DFT results

Crystal	Symmetry	Method	Remark	Bulk modulus divided by modulus of rigidity	Longitudinal wave speed cL [km s⁻¹]	Transverse sound velocity [km s⁻¹]	Average speed of sound [km s⁻¹]	Debye temperature [K]	Minimal lattice thermal conductivity (k_min) [W/m·K]	measured
LaPdSb3	Pbcm, #57	r2SCAN+rVV10	metallic, and in good metals electrons carry most of the heat	2.01	4.00	2.19	2.44	245	0.53	-
Rb3AuTe2	R-3c, #167	r2SCAN+rVV10	-	3.58	2.17	0.98	1.10	92	0.18	-
Ti6GeTe2	P-62m	r2SCAN	metallic, and in good metals electrons carry most of the heat	2.82	5.28	2.59	2.91	331	0.85	-
Ti4MoRh3	I4/mmm, #139	r2SCAN	metallic, and in good metals electrons carry most of the heat	2.59	6.09	3.07	3.45	418	1.1	-
Gd2AuAl6Si4	R-3m, #166	r2SCAN	metallic, and in good metals electrons carry most of the heat	1.74	5.55	3.16	3.52	387	0.90	-
Ti3Nb2Zn3	Immm, #71	r2SCAN	metallic, and in good metals electrons carry most of the heat	2.91	5.24	2.54	2.86	336	0.90	-
Ag2HgGeTe2Se2	C2, #5	r2SCAN+rVV10	-	2.60	2.73	1.38	1.54	151	0.33	-
Rb2YNpO6	Fm-3m, #225	r2SCAN	-	1.75	5.67	3.23	3.59	425	1.1	-
PrMg12	I4/mmm, #139	r2SCAN	metallic, and in good metals electrons carry most of the heat	1.29	5.99	3.70	4.08	421	0.90	-
YAl4	Imma, #74	r2SCAN	metallic, and in good metals electrons carry most of the heat	1.41	6.76	4.08	4.51	505	1.2	-
Ba4O3	P-43m, #215	r2SCAN+rVV10	-	3.79	3.24	1.43	1.62	153	0.34	-
Ba2Zn2SnAs4	C2/m	r2SCAN+rVV10	metallic, and in good metals electrons carry most of the heat	1.78	3.96	2.25	2.50	253	0.55	-
Tl2GeSe3	P-1, #2	r2SCAN+rVV10	-	2.61	2.20	1.11	1.24	120	0.26	-
SrLaMnTiO6	P1, #1	r2SCAN+U	-	2.12	6.74	3.63	4.05	525	1.5	-
AgGa2	P-3m1, #164	r2SCAN	metallic, and in good metals electrons carry most of the heat	3.12	3.75	1.78	2.00	231	0.61	-
C12H12N4NiO4	Fddd	r2SCAN+rVV10	-	5.27	4.21	1.64	1.86	257	0.90	-
Ca2Pt6SiB	R-3m, #166	r2SCAN	metallic, and in good metals electrons carry most of the heat	2.92	4.33	2.10	2.36	272	0.71	-
Bi2Sn3Te6	R-3m, #166	r2SCAN+rVV10	-	1.55	3.10	1.83	2.02	188	0.36	-
SrVH2O	I4/mcm, #140	r2SCAN	-	1.37	6.50	3.95	4.36	578	1.6	-
ScMgCu4Al2	P4/mmm	r2SCAN	metallic, and in good metals electrons carry most of the heat	2.14	5.73	3.07	3.43	421	1.1	-
LaY2Mg3Ir2Pt	Amm2	r2SCAN	metallic, and in good metals electrons carry most of the heat	2.63	4.04	2.03	2.28	245	0.59	-
ScZrAu4	P4/mmm, #123	r2SCAN	metallic, and in good metals electrons carry most of the heat	2.70	3.99	1.99	2.23	251	0.63	-
Ti2MnGa	P4/mmm, #123	r2SCAN	metallic, and in good metals electrons carry most of the heat	1.93	6.51	3.60	4.01	493	1.3	-
CdS	R3m	r2SCAN+rVV10	-	3.95	4.19	1.82	2.06	210	0.51	CdS (P63mc): Debye temperature = 219 K; CdS (hexagonal, point group 6mm, P63mc): transverse speed of sound = 1800 m/s (single crystal, shear mode); CdS (wurtzite, P63mc): longitudinal speed of sound = 4.24 km/s